{"compound": "cadmium manganese telluride Cd3Mn2Te5", "space_group": "I-4m2, #119", "method": "Meep, on r²SCAN with the gap of HSE06", "wire-grid extinction ratio at 365 nm [dB]": 19.6, "wire-grid transmittance at 365 nm [%]": 71}